First-principles data

* (101)-oriented Sc₅Co₄Ga surface (P4/mmm), 9.2 Å slab: PBEsol+DMFT Sommerfeld coefficient γ 38.81 mJ/(mol K²)
* VMnFeSn (F-43m): PBEsol+DMFT Sommerfeld coefficient γ 2.020 mJ/(mol K²)
* Sc₄Ni₃In (R-3m): PBEsol+DMFT Sommerfeld coefficient γ 12.616 mJ/(mol K²)
* (100)-oriented CaPdNiP₂ surface (I-4m2), 6.0 Å slab: PBEsol+DMFT Sommerfeld coefficient γ 6.335 mJ/(mol K²)
* Co₂PdPtNi₈ (C2/m): PBEsol+DMFT Sommerfeld coefficient γ 289.0 mJ/(mol K²)
* V7Ge (Pm-3): PBEsol+DMFT Sommerfeld coefficient γ 27.024 mJ/(mol K²)
* CoSn₄ (Ccce), using the AuSn₄ cell parameters: PBEsol+DMFT Sommerfeld coefficient γ 8.300 mJ/(mol K²)
* FeNiSi₂ (P4/mmm): PBEsol+DMFT Sommerfeld coefficient γ 9.336 mJ/(mol K²)
* Co2NiCu (R3m): PBEsol+DMFT Sommerfeld coefficient γ 48.12 mJ/(mol K²)
* Nb2WSi4Ge2 (C2): PBEsol+DMFT Sommerfeld coefficient γ 6.867 mJ/(mol K²)
* LaNiPdAs₂ (I-4m2): PBEsol+DMFT Sommerfeld coefficient γ 4.910 mJ/(mol K²)
* LaCoGa₆ (P4/mmm): PBEsol+DMFT Sommerfeld coefficient γ 7.824 mJ/(mol K²)
* NiB (I4₁/amd): PBEsol+DMFT Sommerfeld coefficient γ 2.944 mJ/(mol K²)
* LuNi₅ (P6/mmm), +1% axial strain in the [0001] direction: PBEsol+DMFT Sommerfeld coefficient γ 39.414 mJ/(mol K²)
* CuCo₂Sn₂ (Pmma), under biaxial strain of +0.8% in the (100) plane: PBEsol+DMFT Sommerfeld coefficient γ 14.415 mJ/(mol K²)
* Mo2NbVSe8 (Pmm2): PBEsol+DMFT Sommerfeld coefficient γ 22.54 mJ/(mol K²)
* Ca₄FeNi₂C₅ (C2/m): PBEsol+DMFT (remark: not the ground state) Sommerfeld coefficient γ 47.33 mJ/(mol K²)
* ordered TaMo₀.₅W₀.₅SiC₃ (Cm): PBEsol+DMFT Sommerfeld coefficient γ 6.294 mJ/(mol K²)
* TiZnRhGa (I-4m2): PBEsol+DMFT Sommerfeld coefficient γ 1.720 mJ/(mol K²)
* Ca₃CoC₄ (C2/m): PBEsol+DMFT Sommerfeld coefficient γ 18.312 mJ/(mol K²)
* Mn₂AlSi₂ (P-3m1): PBEsol+DMFT (remark: not the ground state) Sommerfeld coefficient γ 44.290 mJ/(mol K²)
* CoGaGe, thin (110)-oriented layer, thickness t ≈ 10 Å (ordered-cell indices), Ni substitution at the outermost Co sites: PBEsol+DMFT Sommerfeld coefficient γ 4.731 mJ/(mol K²)
* NaVCoP₂ (I-4m2): PBEsol+DMFT Sommerfeld coefficient γ 26.340 mJ/(mol K²)
* Ru₅Ni₂Si₂Ge₂ (P3m1): PBEsol+DMFT Sommerfeld coefficient γ 24.79 mJ/(mol K²)
* Ru₃NiAl₆ (Amm2): PBEsol+DMFT Sommerfeld coefficient γ 11.59 mJ/(mol K²)
* MoAl8 (I4/mmm): PBEsol+DMFT Sommerfeld coefficient γ 12.807 mJ/(mol K²)
* (0001)-oriented CoNi₂Cu₂ surface (P-3m1), 10.2 Å slab: PBEsol+DMFT Sommerfeld coefficient γ 51.30 mJ/(mol K²)
* VMnFeGa (F-43m): PBEsol+DMFT Sommerfeld coefficient γ 30.868 mJ/(mol K²)
* Mn₆O (P-31m), -2.25% axial strain in the [11-20] direction: PBEsol+DMFT Sommerfeld coefficient γ 36.806 mJ/(mol K²)
* IrCo₂RuSi₄ (Pmmm), P = 15 GPa: PBEsol+DMFT Sommerfeld coefficient γ 10.584 mJ/(mol K²)
* CrAl5 (P6322): PBEsol+DMFT Sommerfeld coefficient γ 4.500 mJ/(mol K²)
* CrFe₂Ni (P4/mmm), P = 2.5 GPa: PBEsol+DMFT Sommerfeld coefficient γ 34.944 mJ/(mol K²)